Simulation summary

| Compound | Space group | Case | Method | Work function [eV] |
|---|---|---|---|---|
| Ni3Sn4 | C2/m | (510) surface, no spin | PBEsol | 4.5 |
| 211 MAX phase Ta2AlC | - | (0001)-oriented surface, Al-terminated, with Ta beneath | r²SCAN | 4.3 |
| CoNb4S8 | #194 | (10-11)-oriented surface, terminated by 2 S, with Co, 2 S, 2 S and 4 Nb beneath | r²SCAN | 5.8 |
| ScMgAu2Zn2 | P-3m1 | (0001) surface, ending in half a plane of Mg over AuZn | r²SCAN | 3.3 |
| NdPaC2 | #10 | (11-3)-oriented surface | r²SCAN | 2.4 |
| Ir2Ga2Si | #164 | (01-12)-oriented surface | PBEsol | 4.9 |
| AlB2-type MgB2 | - | (10-13)-oriented surface | r²SCAN | 4.4 |
| Er6MnTe2 | #189 | (10-10)-oriented surface | r²SCAN | 3.0 |
| MgTi5O10 | #11 | (010)-oriented surface, MgTiO2-terminated, with 2 O beneath | r²SCAN | 2.2 |
| Co2Si-type Pd2Sn | - | (101)-oriented surface, Sn-terminated, with Pd and 2 Pd beneath | r²SCAN | 4.6 |
| La2Pd4Al3 | Cmce | (131) surface | r²SCAN | 3.7 |
| Nd2Te5 | #63 | (010)-oriented surface, terminated by 2 Te, with Nd and Te beneath | r²SCAN+rVV10 | 5.1 |
| Sc3RhC4 | #71 | (100)-oriented surface, Sc3RhC4-terminated, with Sc3RhC4 beneath | r²SCAN | 3.8 |
| L12 ScIr3 | - | (110)-oriented surface, terminated by a half layer of Ir, with ScIr beneath | r²SCAN | 4.4 |
| LuScMg4Rh4 | #38 | (010)-oriented surface | r²SCAN | 3.7 |
| Ca4IrGa3 | Pmm2 | (001) surface, ending in Ca over Ga and Ga | r²SCAN | 2.7 |